a dielectric-dependent hybrid + SOC run on interface of β-AlGa0.5In0.5O3 with β-Ga1.25Al0.75O3, (001) orientation, at the in-plane lattice constant of β-Al0.5Ga1.5O3 (remark: this method failed a lab check: barrier for holes) finished: hole barrier from β-AlGa0.5In0.5O3 into β-Ga1.25Al0.75O3 = 0.193 eV
a dielectric-dependent hybrid + SOC run on interface of Sr0.5Ba0.5HfO3 with SrHfO3, (001) orientation, at the in-plane lattice constant of SrHfO3 finished: hole barrier from Sr0.5Ba0.5HfO3 into SrHfO3 = 0.052 eV, computed bandgap of Sr0.5Ba0.5HfO3 = 6.010 eV, computed bandgap of SrHfO3 = 6.437 eV
a dielectric-dependent hybrid + SOC run on interface of Ba0.5Pb0.5Hf0.75Ti0.25O3 with LaScO3, (001) orientation, at the in-plane lattice constant of LaScO3 finished: hole barrier from Ba0.5Pb0.5Hf0.75Ti0.25O3 into LaScO3 = 0.619 eV, computed bandgap of Ba0.5Pb0.5Hf0.75Ti0.25O3 = 3.701 eV, computed bandgap of LaScO3 = 6.168 eV
HSE06 + SOC run on interface of CdTe0.375Se0.625 with InSb0.6875As0.3125, (110) orientation, at the in-plane lattice constant of MgS0.125Te0.875 (remark: a layer has next to no gap) finished: hole barrier from CdTe0.375Se0.625 into InSb0.6875As0.3125 = -0.897 eV, computed bandgap of CdTe0.375Se0.625 = 1.053 eV, computed bandgap of InSb0.6875As0.3125 = -0.036 eV